Crystal; Symmetry; Method; Result
(010)-oriented SeCl2 surface; P212121; r²SCAN+D4; specific surface energy 0.14 J m⁻²
Hf2Zr3C3; P63/mmc; r²SCAN, from the Fermi surface; average unscreened plasma frequency 2.55 eV